First-principles data

r2SCAN gives tetragonal SnRuSc (#129) an E_above_hull of 59 meV atom⁻¹, an atomization energy per atom of 5.13 eV per atom, a density of states at the Fermi level of 0.61 per eV per atom, a band value of the electronic specific heat coefficient of 4.35 mJ/(mol K²), a calculated density of 7.14 g/cm³ and a ΔEf with SOC of -0.597 eV per atom.

r2SCAN gives cubic IrEuK2O6 (#225) an E_above_hull of 3 meV atom⁻¹, an atomization energy per atom of 4.51 eV per atom, a density of states at the Fermi level of 0.46 per eV per atom, a band value of the electronic specific heat coefficient of 10.8 mJ/(mol K²), a calculated density of 5.97 g/cm³ and a ΔEf with SOC of -1.722 eV per atom.

r2SCAN gives SrYMg2 (P4/mmm) an E_above_hull of 71 meV atom⁻¹, an atomization energy per atom of 2.36 eV per atom, a density of states at the Fermi level of 0.75 per eV per atom, a band value of the electronic specific heat coefficient of 7.12 mJ/(mol K²) and a calculated density of 2.96 g/cm³.

r2SCAN gives tetragonal Au2V2Nb (#139) an E_above_hull of 24 meV atom⁻¹, an atomization energy per atom of 4.66 eV per atom, a density of states at the Fermi level of 0.58 per eV per atom, a band value of the electronic specific heat coefficient of 6.80 mJ/(mol K²), a calculated density of 11.99 g/cm³ and a ΔEf with SOC of -0.148 eV per atom.

r2SCAN predicts that monoclinic Hf2GeSi (#11) has an E_above_hull of 0.0 meV atom⁻¹, an atomization energy per atom of 6.09 eV per atom, a density of states at the Fermi level of 0.18 per eV per atom, a band value of the electronic specific heat coefficient of 1.68 mJ/(mol K²), a calculated density of 10.84 g/cm³ and a ΔEf with SOC of -0.781 eV per atom.

r2SCAN+rVV10 gives Cs3Ag2BaCl9 (P-3m1) an E_above_hull of 82 meV atom⁻¹, an atomization energy per atom of 3.29 eV per atom, a density of states at the Fermi level of 0.32 per eV per atom, a band value of the electronic specific heat coefficient of 11.4 mJ/(mol K²) and a calculated density of 3.85 g/cm³.

r2SCAN gives trigonal PdIrRu (#156) an E_above_hull of 51 meV atom⁻¹, an atomization energy per atom of 5.82 eV per atom, a density of states at the Fermi level of 1.04 per eV per atom, a band value of the electronic specific heat coefficient of 7.38 mJ/(mol K²), a calculated density of 15.6 g/cm³ and a ΔEf with SOC of 0.009 eV per atom.

r2SCAN+rVV10 gives orthorhombic Bi2PtTe (#62) an E_above_hull of 130 meV atom⁻¹, an atomization energy per atom of 3.60 eV per atom, a density of states at the Fermi level of 0.25 per eV per atom, a band value of the electronic specific heat coefficient of 2.40 mJ/(mol K²), a calculated density of 11.53 g/cm³ and a ΔEf with SOC of -0.089 eV per atom.

r2SCAN predicts that CaY2Ni9 (R-3m) has an E_above_hull of 22 meV atom⁻¹, an atomization energy per atom of 4.61 eV per atom, a density of states at the Fermi level of 0.69 per eV per atom, a band value of the electronic specific heat coefficient of 19.4 mJ/(mol K²) and a calculated density of 7.30 g/cm³.

r2SCAN+rVV10 predicts that monoclinic La6As3TeS2 (#12) has an E_above_hull of 27 meV atom⁻¹, an atomization energy per atom of 5.66 eV per atom, a density of states at the Fermi level of 0.39 per eV per atom, a band value of the electronic specific heat coefficient of 11.0 mJ/(mol K²), a calculated density of 6.01 g/cm³ and a ΔEf with SOC of -2.059 eV per atom.

r2SCAN predicts that hexagonal Sn2GaPd6 (#189) has an E_above_hull of 1 meV atom⁻¹, an atomization energy per atom of 4.34 eV per atom, a density of states at the Fermi level of 0.33 per eV per atom, a band value of the electronic specific heat coefficient of 6.93 mJ/(mol K²), a calculated density of 10.69 g/cm³ and a ΔEf with SOC of -0.559 eV per atom.

r2SCAN predicts that tetragonal Cu3Mg (#139) has an E_above_hull of 67 meV atom⁻¹, an atomization energy per atom of 3.38 eV per atom, a density of states at the Fermi level of 0.29 per eV per atom, a band value of the electronic specific heat coefficient of 2.72 mJ/(mol K²) and a calculated density of 6.90 g/cm³.

r2SCAN gives tetragonal Al2RhNi (#123) an E_above_hull of 48 meV atom⁻¹, an atomization energy per atom of 5.19 eV per atom, a density of states at the Fermi level of 0.51 per eV per atom, a band value of the electronic specific heat coefficient of 4.80 mJ/(mol K²) and a calculated density of 7.10 g/cm³.

r2SCAN+rVV10 gives monoclinic Ag7Te3Se (#8) an E_above_hull of 45 meV atom⁻¹, an atomization energy per atom of 2.99 eV per atom, a density of states at the Fermi level of 0.39 per eV per atom, a band value of the electronic specific heat coefficient of 10.1 mJ/(mol K²), a calculated density of 7.63 g/cm³ and a ΔEf with SOC of -0.042 eV per atom.

r2SCAN gives trigonal Al2Pd3NiZr2 (#156) an E_above_hull of 17 meV atom⁻¹, an atomization energy per atom of 5.23 eV per atom, a density of states at the Fermi level of 0.67 per eV per atom, a band value of the electronic specific heat coefficient of 12.56 mJ/(mol K²) and a calculated density of 7.75 g/cm³.

r2SCAN predicts that Ca2Pd4BiSb3 (P-4m2) has an E_above_hull of 44 meV atom⁻¹, an atomization energy per atom of 3.76 eV per atom, a density of states at the Fermi level of 0.37 per eV per atom, a band value of the electronic specific heat coefficient of 8.6 mJ/(mol K²), a calculated density of 7.75 g/cm³ and a ΔEf with SOC of -0.694 eV per atom.

r2SCAN predicts that hexagonal SnPt3La2 (#194) has an E_above_hull of 77 meV atom⁻¹, an atomization energy per atom of 5.78 eV per atom, a density of states at the Fermi level of 0.78 per eV per atom, a band value of the electronic specific heat coefficient of 11.04 mJ/(mol K²), a calculated density of 11.17 g/cm³ and a ΔEf with SOC of -1.063 eV per atom.

r2SCAN predicts that Ru2PdGa3 (P4/mmm) has an E_above_hull of 35 meV atom⁻¹, an atomization energy per atom of 4.66 eV per atom, a density of states at the Fermi level of 0.35 per eV per atom, a band value of the electronic specific heat coefficient of 4.98 mJ/(mol K²) and a calculated density of 10.39 g/cm³.

r2SCAN gives tetragonal HgMgAcH (#129) an E_above_hull of 0.0 meV atom⁻¹, an atomization energy per atom of 2.55 eV per atom, a density of states at the Fermi level of 0.49 per eV per atom, a band value of the electronic specific heat coefficient of 4.60 mJ/(mol K²), a calculated density of 8.31 g/cm³ and a ΔEf with SOC of -0.577 eV per atom.

r2SCAN+U+rVV10 gives Tl3NiCl6 (P21/c) an E_above_hull of 67 meV atom⁻¹, a density of states at the Fermi level of 0.13 per eV per atom, a band value of the electronic specific heat coefficient of 3.1 mJ/(mol K²), a calculated density of 5.65 g/cm³ and a ΔEf with SOC of -0.971 eV per atom.

r2SCAN+rVV10 gives monoclinic ThCe2K3S6 (#12) an E_above_hull of 22 meV atom⁻¹, an atomization energy per atom of 5.10 eV per atom, a density of states at the Fermi level of 0.60 per eV per atom, a band value of the electronic specific heat coefficient of 16.9 mJ/(mol K²), a calculated density of 4.12 g/cm³ and a ΔEf with SOC of -2.075 eV per atom.

r2SCAN predicts that cubic GaAuMgSc (#216) has an E_above_hull of 28 meV atom⁻¹, an atomization energy per atom of 3.64 eV per atom, a density of states at the Fermi level of 0.29 per eV per atom, a band value of the electronic specific heat coefficient of 2.80 mJ/(mol K²), a calculated density of 7.65 g/cm³ and a ΔEf with SOC of -0.649 eV per atom.

r2SCAN predicts that Zr3Cu3O (Fd-3m) has an E_above_hull of 52 meV atom⁻¹, an atomization energy per atom of 5.43 eV per atom, a density of states at the Fermi level of 0.74 per eV per atom, a band value of the electronic specific heat coefficient of 12.32 mJ/(mol K²) and a calculated density of 7.71 g/cm³.

r2SCAN predicts that tetragonal Pd9NiTa2 (#123) has an E_above_hull of 41 meV atom⁻¹, an atomization energy per atom of 5.14 eV per atom, a density of states at the Fermi level of 0.32 per eV per atom, a band value of the electronic specific heat coefficient of 8.9 mJ/(mol K²), a calculated density of 12.8 g/cm³ and a ΔEf with SOC of -0.348 eV per atom.

r2SCAN+U gives tetragonal CrMg30YO32 (#123) an E_above_hull of 81 meV atom⁻¹, a density of states at the Fermi level of 0.03 per eV per atom, a band value of the electronic specific heat coefficient of 5.1 mJ/(mol K²) and a calculated density of 3.73 g/cm³.

r2SCAN predicts that orthorhombic Co2MnLa2 (#71) has an E_above_hull of 185 meV atom⁻¹, an atomization energy per atom of 4.04 eV per atom, a density of states at the Fermi level of 0.80 per eV per atom, a band value of the electronic specific heat coefficient of 9.45 mJ/(mol K²) and a calculated density of 7.25 g/cm³.

r2SCAN gives tetragonal In3Pt4Sc (#139) an E_above_hull of 101 meV atom⁻¹, an atomization energy per atom of 4.99 eV per atom, a density of states at the Fermi level of 0.28 per eV per atom, a band value of the electronic specific heat coefficient of 5.20 mJ/(mol K²), a calculated density of 13.78 g/cm³ and a ΔEf with SOC of -0.706 eV per atom.

r2SCAN gives cubic perovskite NbBaO3 (#221) an E_above_hull of 0.0 meV atom⁻¹, an atomization energy per atom of 6.51 eV per atom, a density of states at the Fermi level of 0.25 per eV per atom, a band value of the electronic specific heat coefficient of 2.95 mJ/(mol K²) and a calculated density of 6.70 g/cm³.

r2SCAN gives Ti5Co6In (Cmmm) an E_above_hull of 3 meV atom⁻¹, an atomization energy per atom of 4.89 eV per atom, a density of states at the Fermi level of 0.36 per eV per atom, a band value of the electronic specific heat coefficient of 10.1 mJ/(mol K²) and a calculated density of 7.21 g/cm³.

r2SCAN+rVV10 gives trigonal Eu2RbCl6 (#162) an E_above_hull of 33 meV atom⁻¹, an atomization energy per atom of 4.08 eV per atom, a density of states at the Fermi level of 1.04 per eV per atom, a band value of the electronic specific heat coefficient of 22.14 mJ/(mol K²) and a calculated density of 3.28 g/cm³.

r2SCAN gives orthorhombic AmCuRaS3 (#63) an E_above_hull of 0.0 meV atom⁻¹, an atomization energy per atom of 4.50 eV per atom, a density of states at the Fermi level of 0.44 per eV per atom, a band value of the electronic specific heat coefficient of 6.24 mJ/(mol K²), a calculated density of 7.02 g/cm³ and a ΔEf with SOC of -1.772 eV per atom.

r2SCAN predicts that monoclinic TcCu3Br2F6 (#12) has an E_above_hull of 58 meV atom⁻¹, an atomization energy per atom of 3.71 eV per atom, a density of states at the Fermi level of 0.33 per eV per atom, a band value of the electronic specific heat coefficient of 9.5 mJ/(mol K²) and a calculated density of 4.34 g/cm³.